{"compound": "monoclinic FeZnGe₂O₆", "space_group": "C2/c, monoclinic", "method": "r2SCAN+U", "conventional cell volume [Å³]": 452.8, "number of formula units Z": 4}
{"compound": "orthorhombic PtRhNiGe", "space_group": "Fmmm, orthorhombic", "method": "DFT (r2SCAN)", "conventional cell volume [Å³]": 429.4, "number of atoms in the cell": 32, "volume per atom [Å³]": 13.42}
{"compound": "monoclinic Ga₂Al₂HgSb₄Te", "space_group": "Pm, monoclinic", "method": "DFT-PBEsol", "conventional cell volume [Å³]": 598.6, "number of atoms in the cell": 20, "volume per atom [Å³]": 29.93}
{"compound": "monoclinic AlScGe", "space_group": "P2₁/m, monoclinic", "method": "PET-MAD-S 1.6 (machine-learned potential)", "conventional cell volume [Å³]": 107.3, "number of formula units Z": 2, "volume per atom [Å³]": 17.88}
{"compound": "Pd5Ge7", "space_group": "I4mm", "method": "SevenNet-l3i5 (machine-learned potential)", "conventional cell volume (Z = 2) [Å³]": 428.2}
{"compound": "monoclinic NaK₂As₂", "space_group": "C2/c, monoclinic", "method": "r2SCAN+rVV10", "conventional cell volume (20 atoms) [Å³]": 612.8}
{"compound": "FeSi-type ruthenium monosilicide", "method": "DFT-PBE", "conventional cell volume (8 atoms) [Å³]": 106.2}
{"compound": "tetragonal Sc₂AsBi", "space_group": "P4/mmm, tetragonal", "method": "DFT (r2SCAN)", "conventional cell volume (Z = 1) [Å³]": 95.86}
{"compound": "monoclinic Pd₂AsPBr₂", "space_group": "P2₁, monoclinic", "method": "DFT-PBE", "conventional cell volume (Z = 2) [Å³]": 274.8}
{"compound": "K2HfI6", "space_group": "R-3", "method": "r2SCAN+D3(BJ)", "conventional cell volume (hexagonal axes) [Å³]": 1111, "number of atoms in the cell": 27, "volume per atom [Å³]": 41.15}
{"compound": "orthorhombic MoTiOBr₇", "space_group": "Fmm2, orthorhombic", "method": "DFT-PBE", "conventional cell volume [Å³]": 4043, "number of formula units Z": 8}
{"compound": "tetragonal Zn₂CdSb₂", "space_group": "P4̄2m, tetragonal", "method": "DFT-PBEsol", "conventional cell volume [Å³]": 260.7, "number of atoms in the cell": 10, "volume per atom [Å³]": 26.07}
{"compound": "orthorhombic PtRhO₄", "space_group": "Cmmm, orthorhombic", "method": "PET-OMat-S (machine-learned potential)", "conventional cell volume [Å³]": 131.5, "number of atoms in the cell": 12}
{"compound": "Nb3Ta7", "space_group": "C2/m", "method": "BEEF-vdW", "conventional cell volume (20 atoms) [Å³]": 366.1}
{"compound": "monoclinic Ta₃₂N₃", "space_group": "P2/m, monoclinic", "method": "DFT (r2SCAN)", "conventional cell volume [Å³]": 593.6, "number of formula units Z": 1, "volume per atom [Å³]": 16.96}
{"compound": "PtTh3Te2", "space_group": "C2/m", "method": "r2SCAN+rVV10", "conventional cell volume (Z = 4) [Å³]": 736.6}